double perovskite Ba2SmSbO6 | r²SCAN | G: 77.3 GPa | tensile modulus: 196 GPa | lateral contraction ratio ν: 0.27 | ρ_calc: 6.86 g/cm3 | K: 141 GPa | universal elastic anisotropy index: 0.36 [expt.: density = 6.901 g/cm³]
C32H36Al2Cl2CrN2S2 (P-1, #2) | r2SCAN+rVV10 | mh* at 16° from [10−1]: 7.6 m0 | mh* at 8° from [101]: 10 m0 | hole mass 17° off the (010) normal: 39 m0
Te2Se (P-3m1, #164) | r2SCAN+rVV10 | unscreened Drude plasma frequency ħω_p: 4.30 eV | lowest-energy plasmon: 5.87 eV | plasmonic figure of merit −ε′/ε″ at 633 nm: 5.4 | solar absorptance αs (opaque): 6 % | daylight transmission at 10 nm thickness: 20 % | spectral extent of optical hyperbolicity: 0.28 eV
MgBe2As2 (P-3m1), electrons | r2SCAN + SOC (remark: The undoped crystal's own electrons and holes change the coefficient by 10 μV/K or more up to 10¹⁸ per cm³ at 900 K, and the second set's often at heavier doping and lower temperature too. Those values hang on the gap, and on giving electrons and holes the same relaxation time. r2SCAN usually makes a gap too narrow. HSE06 gives these bands a gap of 0.84 eV) | Seebeck coefficient (1e+18 cm⁻³ doping, 600 K): -494 μV K⁻¹ | Seebeck coefficient (1e+19 cm⁻³ doping, 600 K): -299 μV K⁻¹ | Seebeck coefficient (1e+20 cm⁻³ doping, 600 K): -124 μV K⁻¹
Sr6Bi2ON (Fm-3m, #225) | r2SCAN+rVV10 | ε′(633 nm): 5.4 | absorptive part ε2 of the complex permittivity for 633 nm light: 0.41
VSi6C6HS2 (P3m1, #156) | r²SCAN | net magnetization: 0.00 μB/atom
Pb2HgSTeSe (Cm, #8) | r²SCAN | electron effective mass: 0.21 m0
C10H8N8 (P-1, #2) | r2SCAN+rVV10 | electron DOS effective mass: 16 m0 | effective density of states in the conduction band at room temperature: 1.6e+21 per cm³ | E_CB2 − E_CB1: 0.00 eV | effective hole mass: 3.4 m0 | hole DOS mass mdh: 3.5 m0 | effective density of states in the valence band at room temperature: 1.7e+20 per cm³
KAg2SbBr8 (P-1, #2) | r2SCAN+rVV10 | Sb-site Vzz: -3.14 ×10²¹ V/m² | (Vxx − Vyy)/Vzz at the Sb site: 0.43 | absolute value of eQV_zz/h at the antimony nucleus: 41.2 MHz | highest Sb NQR frequency: 12.0 MHz
HfPt2S4Se2 (P-3m1, #164) | rVV10 | min. optical phonon freq. at Γ (imag. as negative): 23.72 1/cm
γ'-Bi2MoO6 | GGA-PBE | unit cell dimension a: 17.524 Å | lattice parameter b: 22.873 Å | c lattice constant: 5.668 Å | β angle: 90.55 deg
Sn3PbGe8 (Cm, #8) | MACE-MPA-0 (machine-learned potential) | polycrystalline shear modulus in the Voigt-Reuss-Hill approximation: 20.64 GPa | aggregate Young's modulus Y (VRH): 54.62 GPa | maximum phonon frequency at Γ (simulation cell): 234.7 1/cm | formation energy referenced to the Imma phases of SnGe2 and PbGe2: 8.688 meV/atom | νH: 0.323 | isotropic aggregate VP: 3.698 km s⁻¹
CrVF5 (C2/c, #15) | r2SCAN+U | absolute value of eQV_zz/h at the vanadium nucleus: 8.85 MHz | highest V NQR frequency: 1.89 MHz
IrSb3S6 (P21/m, #11), 300 K | r2SCAN+rVV10 | median group velocity vg of the heat carriers in the direction of maximum thermal conductivity: 1.7 km s⁻¹ | median phonon lifetime (heat-carrying modes, κ_max direction): 6.9 ps
Y2IrAl3 (P63/mmc, #194) | r²SCAN | G: 77.7 GPa | tensile modulus: 189 GPa | lateral contraction ratio ν: 0.22 | ρ_calc: 6.54 g/cm3 | K: 111 GPa | universal elastic anisotropy index: 0.11
ScHfAl (I4mm) | r²SCAN | ε2 at 3 eV excluding the intraband (Drude) term: 14 | ε2 at 5 eV excluding the intraband (Drude) term: 7.7
ordered Na0.25Li0.75NH2 (I-4, #82) | r2SCAN+rVV10 | ρ_calc: 1.28 g/cm3 | E_hull (compound itself excluded from the hull): 3 meV/atom | atomisation energy per atom: 3.29 eV atom⁻¹
Fe3Ni4Ga (I4/mmm) | r²SCAN | C11: 239 GPa | C12: 152 GPa | C13: 158 GPa | C33: 274 GPa | C44: 106 GPa | C66: 130 GPa
Ga2SeS2 (I41md, #109), 300 K | r2SCAN+rVV10 | median heat-carrier MFP: 140 nm | median velocity of the phonons responsible for heat conduction: 2.2 km s⁻¹ | median relaxation time τ of the heat carriers: 55 ps
GeSiS3 (P21/c, #14), negative charge carriers (e⁻) | HSE06 + SOC | Seebeck coefficient (1e+18 cm⁻³ doping, 600 K): -520 μV K⁻¹ | Seebeck coefficient (1e+19 cm⁻³ doping, 600 K): -324 μV K⁻¹ | Seebeck coefficient (1e+20 cm⁻³ doping, 600 K): -148 μV K⁻¹
film of largely disordered Ca3Pd on a-HfO2, with 2 interfacial O atoms per nm² | r2SCAN with HSE06 band edges (remark: a learned potential made the glass; doubtful) | Schottky barrier Φp: 4.606 eV
amorphous Al3O3N, F on O's site, mean over sites, Fermi level at the valence band's top, against F2 molecules and O2 molecules | r²SCAN (remark: the same calculation in HSE06 failed its lab check in oxides; a learned potential made the glass) | formation energy for q = +1: -1.45 eV | formation energy for q = 0: 2.14 eV | formation energy for q = -1: 4.96 eV
Cs3Tb2DyS6 (C2/m, #12) | r2SCAN+rVV10 shifted to the HSE06 gap | refractive index along c* at a wavelength of 589 nm: 2.23 | real part of the refractive index for E ∥ a at 589 nm: 2.31 | refractive index nb at 589 nm: 2.31
LaRuZn (P-6m2, #187) | OFR2 | mean atomic volume: 21.2 Å^3/atom